DFT-r2SCAN predicts that V3MoGa2C2 (space group P3m1) has a reflectance (450 nm) of 51 %, a reflectance (550 nm) of 47 %, a reflectance (633 nm) of 48 % and a reflectance (650 nm) of 48 %.

DFT-HSE06 gives Ta on Hf's site in RbHfF5 (space group Cmce) a transition level above valence band (+1/0) of 6.32 eV, a transition level below conduction band (+1/0) of 2.79 eV and a transition level above valence band (0/-1) of 8.72 eV.

DFT-PBEsol predicts that Cs2KInBr3Cl (space group Pm, no. 6) has a volume of 39.1 Å³ per atom.

DFT-r2SCAN predicts that Zr5Sb3 (space group P6_3/mcm, no. 193) has a net spin moment (with spin-orbit coupling) of 0.97 μB per formula unit.

DFT-PBEsol gives Ca at the Nd position (Ca_Nd) in neodymium phosphide (space group Fm-3m, no. 225) (1/16 substitution) (remark: doubtful) a net spin moment of the cell of 43.78 μB and a largest spin moment on one atom of 2.976 μB.

r2SCAN+U gives Sr4CrRe2O12 (space group R-3m, no. 166) a states at Fermi level with spin-orbit coupling of 0.22 per eV per atom.

DFT-r2SCAN gives Y2MgPt4Si3 (space group P-4m2, no. 115) a bulk modulus of 147 GPa.

DFT-HSE06 predicts that the F-Hf pair (F_O–Hf_Al) in α-alumina has a binding energy (positive if they attract) (Fermi level at the valence band's top) of -0.57 eV, a binding energy (positive if they attract) (Fermi level at mid-gap) of -0.57 eV and a binding energy (positive if they attract) (between neutral defects) of 1.93 eV.